DFT results

crystal & method & remark & result \\
\hline
I-42m Cu2CdGeTe4(001) on Fm-3m PbS(100) & r²SCAN+rVV10 & - & ideal work of separation 0.59 J m⁻²; minimum interfacial distance 2.27 Å \\
Ru(0001)/Si-terminated W$_{5}$Si$_{3}$(110) interface & r²SCAN+rVV10 & this method failed its lab check & ideal work of separation 4.56 J m⁻²; adhesion work (no more than twice the surface energy of the metal) 4.56 J m⁻²; wetting angle 66 degrees \\